KCl7 (No. 11) | DFT-r2SCAN | volume of the unit cell 484.0 Å³ | number of atoms in the cell 16
NbNi2 (Fd-3m) | DFT (LDA) | unit cell volume (24 atoms) 293.2 Å³
zinc-blende GaN | B3LYP | unit cell volume (Z = 4) 93.44 Å³ | volume per atom 11.68 Å³
RbGaSb2 (No. 11) | r2SCAN+rVV10 | unit cell volume (Z = 2) 277.2 Å³
ordered Sn0.6Si0.1Ge0.3 (No. 160) | DFT-PBEsol | volume of the conventional unit cell (hexagonal axes, 30 atoms) 885.1 Å³ | volume per atom 29.50 Å³
Ag2AlGeTe4 (No. 31) | r2SCAN+rVV10 | unit cell volume 497.0 Å³ | number of formula units Z 2
CsCO3 (No. 167) | DFT-r2SCAN | unit cell volume (hexagonal axes) 711.4 Å³ | number of formula units Z 6
NbRuPt2 (No. 123) | DFT-r2SCAN | volume of the conventional unit cell 60.56 Å³ | number of formula units Z 1
BaSrSnO4 (No. 63) | DFT-HSE06 | volume of the conventional unit cell 437.1 Å³ | number of formula units Z 4
RhPd5Au6 (No. 71) | DFT-r2SCAN | unit cell volume (Z = 2) 386.2 Å³
orthorhombic Y3Ge5 | DFT-r2SCAN | unit cell volume (Z = 8) 1377 Å³
cubic SrF2 (No. 225) | vdW-DF2 | unit cell volume 206.5 Å³ | number of atoms in the cell 12
Zr2FeNi3 (No. 166) | EAM (force field) | cell volume (hexagonal axes, Z = 3) 242.9 Å³ | volume per atom 13.50 Å³
Al5P2As3 (No. 160) | DFT-PBEsol | conventional cell volume (hexagonal axes) 656.3 Å³ | number of formula units Z 3
Rb2In2H3 (No. 12) | DFT-r2SCAN | cell volume V 719.3 Å³ | number of atoms in the cell 28
Cr2PdC (No. 160) | DFT-r2SCAN | unit cell volume (hexagonal axes, 12 atoms) 143.8 Å³
Co6Ni3Ir (No. 11) | DFT-r2SCAN | unit-cell volume (Z = 2) 221.6 Å³
NbIBr3 (No. 2) | r2SCAN+D4 | unit cell volume 317.0 Å³ | number of formula units Z 2 | volume per atom 31.70 Å³
ordered CoGe0.5Si0.5 (No. 4) | MACE-MPA-0+D3(BJ) (machine-learned potential) | unit-cell volume (8 atoms) 89.56 Å³
Pr3MgBi5 (No. 193) | DFT-r2SCAN | cell volume (Z = 2) 542.9 Å³
BeGaBr3 (No. 14) | DFT-r2SCAN | unit-cell volume (Z = 4) 589.6 Å³ | volume per atom 29.48 Å³
Li2CaOSe (No. 123) | DFT (LDA) | unit cell volume 73.22 Å³ | number of atoms in the cell 5
WCu7 (No. 225) | DFT-HSE06 | unit-cell volume 403.9 Å³ | number of formula units Z 4 | volume per atom 12.62 Å³
Mg3SnSTeSe2 (No. 8) | DFT-HSE06 | unit-cell volume 368.4 Å³ | number of formula units Z 2
MnPt2Au (No. 123) | DFT-r2SCAN | cell volume (4 atoms) 62.24 Å³
PtNiTe4 (No. 10) | rVV10 | cell volume V (6 atoms) 152.0 Å³
MnBiO3 (No. 221) | SCAN+rVV10 | unit cell volume (Z = 1) 57.44 Å³
Na2TlCl3 (P-3m1) | optB86b-vdW | cell volume 151.7 Å³ | number of formula units Z 1
Cs6Pd2Pt (No. 189) | DFT-PBE | conventional cell volume 400.6 Å³ | number of atoms in the cell 9
Au2CuIn4 (No. 166) | HISS | cell volume (hexagonal axes) 460.6 Å³ | number of formula units Z 3
Mn3OF5 (No. 12) | r2SCAN+U | unit cell volume 449.6 Å³ | number of formula units Z 4
YTi2Ru3 (P4/mmm) | DFT-PBEsol | conventional cell volume 93.81 Å³ | number of atoms in the cell 6 | volume per atom 15.64 Å³